Computed values

crystal, symmetry, theory, remark, result
SrTl₂AsP, "P1, #1", r²SCAN, -, unit cell volume (Z = 3) 436.2 Å³
VRe, "Imma, #74", revTPSS, -, unit cell volume 109.3 Å³; number of atoms in the cell 8
Ti₄W₃Al, "Pmmm, #47", MACE-MPA-0 (machine-learned potential), -, unit cell volume 127.9 Å³; number of formula units Z 1
TaNb₂CN₂, "C2, #5", PET-OMat-S (machine-learned potential), -, unit cell volume (Z = 2) 134.9 Å³
titanium orthosilicate, "I-4, #82", rigid-ion Morse (force field), -, unit cell volume 240.2 Å³; number of formula units Z 2
CaAuZn2, P21/m, PBEsol, -, unit cell volume 151.8 Å³; number of formula units Z 2
Pb₃ZrTi₂O₉, "Pm, #6", MACE-MPA-0+D3(BJ) (machine-learned potential), -, unit cell volume 203.8 Å³; number of formula units Z 1
Ga₄Al₂As₃P₃, "P3m1, #156", HSE06, -, unit cell volume 260.0 Å³; number of formula units Z 1
YCuP, "I4₁md, #109", PBEsol, -, unit cell volume (12 atoms) 204.5 Å³
SrAlGeH, "P3m1, #156", r²SCAN, -, unit cell volume 78.01 Å³; number of formula units Z 1
Heusler MgNi₂Sb, -, r²SCAN, -, unit cell volume (Z = 4) 228.2 Å³
Li₂CuSiO₄, "I-42m, #121", r²SCAN, -, unit cell volume (16 atoms) 159.4 Å³
Fe₂CrCSn, "P4/mmm, #123", HSE06, doubtful, unit cell volume (Z = 1) 70.83 Å³; volume per atom 14.17 Å³
CaMg₂Sb₂, "P-3m1, #164", PET-OMat-S (machine-learned potential), -, unit cell volume (Z = 1) 144.4 Å³
zinc-blende GaN, F-43m, LDA, -, unit cell volume 89.28 Å³; number of formula units Z 4
PdNi₅, "Cmmm, #65", EAM (force field), -, unit cell volume (Z = 2) 139.6 Å³; volume per atom 11.63 Å³
vanadium oxytrifluoride, "I-4, #82", r²SCAN, -, unit cell volume 533.2 Å³; number of formula units Z 8
Zn₂Ge₃O₈, "C2/m, #12", OFR2, -, unit cell volume 271.0 Å³; number of formula units Z 2
AlBN₂, "Cm, #8", PBEsol, -, unit cell volume 138.3 Å³; number of atoms in the cell 16
Cs₂Li₄WO₆, "P-3m1, #164", r²SCAN, -, unit cell volume (Z = 1) 172.8 Å³
Ni3OsAl4, Im-3m, vdW-DF-C09, -, unit cell volume (Z = 2) 199.0 Å³
CuBS₂, "Amm2, #38", optB88-vdW, -, unit cell volume 129.4 Å³; number of formula units Z 2
2H-WSSe, -, GFN1-xTB (tight binding), -, unit cell volume (6 atoms) 106.6 Å³; volume per atom 17.76 Å³
DyPt₂Si₂, "P4/nmm, #129", CHGNet 0.3.0 (machine-learned potential), -, unit cell volume (Z = 2) 174.0 Å³